Simulation summary

Within HSE12+SOC, orthorhombic Au2Cu3NiBi2 [No. 38] is found to have a DOS within ~0.2 eV of E_F of 0.281 states/eV per atom.

Within SCAN+rVV10, rhombohedral SrCu [No. 166] (+0.75% equibiaxial strain in (0001)) is found to have a DOS within ~0.2 eV of E_F of 0.546 states/eV per atom and a mean carrier speed at the Fermi energy of 5.316 10⁵ m/s.

Within HSE06, TiIr [P4/mmm] is found to have a DOS within ~0.2 eV of E_F of 0.581 states/eV per atom and a mean carrier speed at the Fermi energy of 5.794 10⁵ m/s.

tetragonal SnSi2 [No. 139] was studied in optB86b-vdW, where its DOS within ~0.2 eV of E_F equals 0.474 states/eV per atom, its mean carrier speed at the Fermi energy equals 11.87 10⁵ m/s and its total-energy difference E − E_C2/m equals 58.39 meV atom⁻¹.